Simulation summary

Task: estimate the r²SCAN result for orthorhombic TaMo in Cmmm.
Answer: distance to the convex hull 94 meV/atom, cohesive energy E_c 6.90 eV atom⁻¹, total DOS at the Fermi energy 0.70 per eV per atom, γ_band 3.32 mJ/(mol K²), mass density 13.77 g/cm3 and energy of formation including the spin-orbit interaction -0.109 eV atom⁻¹

Q: What does r²SCAN give for orthorhombic CaLaRh2Al4 in Amm2?
A: The distance to the convex hull is 6 meV/atom, the cohesive energy E_c is 4.69 eV atom⁻¹, the total DOS at the Fermi energy is 0.40 per eV per atom, the γ_band is 7.60 mJ/(mol K²) and the mass density is 5.08 g/cm3.

Q: What does PET-OMAD-S (machine-learned potential) give for cubic Nb3Mo5 in Im-3m?
A: The min. optical phonon freq. at Γ (imag. as negative) is 157.0 cm-1, the orientation-averaged linear thermal expansion coefficient α_L(300 K) is 5.876 ×10⁻⁶ K⁻¹, the average Grüneisen parameter at 300 K is 1.588, the C_p at 300 K is 187.84 J/(mol K) and the entropy at 298.15 K is 236.24 J/(mol K).

Task: estimate the PBEsol+DMFT result for orthorhombic Pd2B(001) in Pnnm (slab thickness = 6.2 Å).
Answer: electronic specific-heat coefficient γ 3.759 mJ/(mol K²)

Task: estimate the r²SCAN result for tetragonal Ba2Pd4Ge3Sb in P-4m2.
Answer: distance to the convex hull 55 meV/atom, cohesive energy E_c 4.17 eV atom⁻¹, total DOS at the Fermi energy 0.52 per eV per atom, γ_band 12.3 mJ/(mol K²), mass density 7.86 g/cm3 and energy of formation including the spin-orbit interaction -0.705 eV atom⁻¹

Q: What does r²SCAN give for monoclinic LaIrPdSn2 in P2_1/m?
A: The distance to the convex hull is 0.0 meV/atom, the cohesive energy E_c is 5.13 eV atom⁻¹, the total DOS at the Fermi energy is 0.55 per eV per atom, the γ_band is 6.45 mJ/(mol K²), the mass density is 9.99 g/cm3 and the energy of formation including the spin-orbit interaction is -0.785 eV atom⁻¹.

Q: What does r²SCAN give for CoRh3 in Pm-3m?
A: The distance to the convex hull is 35 meV/atom, the cohesive energy E_c is 5.24 eV atom⁻¹, the total DOS at the Fermi energy is 0.98 per eV per atom, the γ_band is 9.24 mJ/(mol K²) and the mass density is 11.49 g/cm3.

Task: estimate the r2SCAN+rVV10 result for hexagonal W3MoTe2Se6 in P-6m2.
Answer: Cv (T = 50 K) 73 J/(mol K), Cv (T = 100 K) 176 J/(mol K), Cv (T = 200 K) 257 J/(mol K), Cv (T = 298 K) 278 J/(mol K), Cv (T = 600 K) 294 J/(mol K) and Cv (T = 1000 K) 298 J/(mol K)